Computed values

Task: estimate the DFT-HSE06 result for bismuth chromium fluoride (BiCrF6) (R-3) (remark: doubtful: it relaxed to a cell whose proportions differ from the given one's by over 8%).
Answer: conventional cell volume (hexagonal axes, 24 atoms) 402.5 Å³ and volume per atom 16.77 Å³

Q: What does DFT-PBEsol give for cesium tantalum chloride (CsTaCl3) (P6_3/mmc)?
A: The conventional cell volume (10 atoms) is 263.8 Å³.

Q: What does DFT-PBEsol give for silver iron gallium telluride (AgFe2GaTe4) (C2)?
A: The conventional cell volume (Z = 2) is 440.4 Å³ and the volume per atom is 27.52 Å³.

Q: What does DFT-r2SCAN give for TiBN (Cmcm)?
A: The conventional cell volume is 101.8 Å³, the number of formula units Z is 4 and the volume per atom is 8.480 Å³.

Task: estimate the DFT-r2SCAN result for hafnium palladium antimonide (HfPdSb) (Pnma).
Answer: conventional cell volume 232.0 Å³ and number of atoms in the cell 12

Q: What does DFT-HSE06 give for CaSnTeO6 (P312)?
A: The conventional cell volume (Z = 1) is 121.2 Å³.

Q: What does DFT-r2SCAN give for zinc hafnium molybdenum oxide (ZnHfMoO6) (P-42_1m)?
A: The conventional cell volume (18 atoms) is 207.9 Å³.

Task: estimate the DFT-r2SCAN result for BaCdO2 (P3121).
Answer: conventional cell volume (12 atoms) 235.2 Å³

Q: What does r²SCAN+rVV10 give for ZrRhNiIn intermetallic (F-43m)?
A: The conventional cell volume (16 atoms) is 258.3 Å³ and the volume per atom is 16.14 Å³.

Q: What does DFT-r2SCAN give for Mn2PdZn9 (C2/m)?
A: The conventional cell volume is 337.2 Å³ and the number of formula units Z is 2.

Q: What does PET-MAD-S 1.6 (machine-learned potential) give for ordered PbSe0.5Te0.5 (Cm)?
A: The conventional cell volume (24 atoms) is 776.5 Å³.

Q: What does DFT-r2SCAN give for Sc11Ir4In9 intermetallic (Cmmm)?
A: The conventional cell volume is 993.1 Å³ and the number of formula units Z is 2.

Task: estimate the LC-ωPBE result for AuIn3As2Te2 (P-4m2).
Answer: conventional cell volume 232.7 Å³ and number of atoms in the cell 8

Q: What does DFT-r2SCAN give for CaNi5In intermetallic (R-3m)?
A: The conventional cell volume (hexagonal axes) is 594.7 Å³ and the number of formula units Z is 6.

Q: What does DFT-HSE06 give for ordered IrAsTe0.75Se0.25 (R3)?
A: The conventional cell volume (hexagonal axes) is 685.7 Å³ and the number of atoms in the cell is 36.

Q: What does DFT-r2SCAN give for Ra2Au intermetallic (Pnnm)?
A: The conventional cell volume (6 atoms) is 320.4 Å³ and the volume per atom is 53.40 Å³.